{"formula": "Cs2SnCl4Br2", "sg": "I4/mmm", "xc": "PET-MAD-S 1.6 (machine-learned potential)", "compression modulus [GPa]": 12}
{"formula": "In5GaP6", "sg": "P31m", "xc": "DFT-PBEsol", "compression modulus [GPa]": 69}
{"formula": "YScRhCu", "sg": "F-43m", "xc": "DFT-r2SCAN", "compression modulus [GPa]": 105}
{"formula": "La2Pt3InGa4", "sg": "P-4m2", "xc": "DFT-r2SCAN", "compression modulus [GPa]": 113}
{"formula": "sillenite-type Bi12GaO20", "xc": "DFT-r2SCAN", "compression modulus [GPa]": 60}
{"formula": "Ti7As2S2", "sg": "Imm2", "xc": "DFT-r2SCAN", "compression modulus [GPa]": 150}
{"formula": "AgInSTe", "sg": "Cc", "xc": "PET-OMat-S+D3(BJ) (machine-learned potential)", "compression modulus [GPa]": 45}
{"formula": "NiIrSe4", "sg": "C2/m", "xc": "r²SCAN+rVV10", "compression modulus [GPa]": 66}